First-principles data

Task: estimate the r2SCAN+rVV10 result for Cl<sub>6</sub>SnTi in C2/m.
Answer: density of states effective mass of holes 1.6 mₑ, effective density of states for holes at room temperature 4.9e+19 cm^-3 and energy separation between the two highest valence bands 1.36 eV

Q: What does r2SCAN+rVV10 give for AgC<sub>3</sub>N<sub>2</sub>H<sub>6</sub>S in P-1?
A: The density of states effective mass of holes is 5.6 mₑ, the effective density of states for holes at room temperature is 3.4e+20 cm^-3 and the energy separation between the two highest valence bands is 0.12 eV.

Task: estimate the r2SCAN+rVV10 result for C<sub>2</sub>CuF<sub>6</sub>O<sub>6</sub>S<sub>2</sub> in P-1.
Answer: density of states effective mass of holes 8.6 mₑ, effective density of states for holes at room temperature 6.3e+20 cm^-3 and energy separation to the next valence band of the same spin 0.54 eV